Calculated properties

At the PBEsol level, Ba2SrCaS4 (space group P2/m, monoclinic) shows a cell volume V of 223.8 Å³ and a number of atoms in the cell of 8.

At the BEEF-vdW level, RbMnAs (space group P4/nmm, tetragonal) (remark: doubtful: this method may have relaxed the cell to another structure than the given one) shows a unit cell volume of 198.5 Å³, a number of atoms in the cell of 6 and a volume per atom of 33.08 Å³.

According to PBEsol, TiAg5 (space group P4/mmm, tetragonal) has a unit cell volume (Z = 1) of 99.34 Å³.

According to r2SCAN, CdInSbS (space group R3m, rhombohedral) has a volume of the conventional unit cell (hexagonal axes, Z = 3) of 365.5 Å³.

According to rVV10, CuAlTe2 (space group Pm) has a volume of the conventional unit cell (4 atoms) of 108.2 Å³.

At the SevenNet-0+D3(BJ) (machine-learned potential) level, H3OF (space group Pnma, orthorhombic) shows a cell volume (Z = 4) of 160.8 Å³.

According to r2SCAN, Pt4Zn3Ge4 (space group R-3m, rhombohedral) has a volume of the unit cell (hexagonal axes, Z = 3) of 559.7 Å³.

At the PBEsol level, Cs2MnF4 (space group I4/mmm, tetragonal) (remark: not the ground state) shows a unit cell volume (Z = 2) of 271.0 Å³.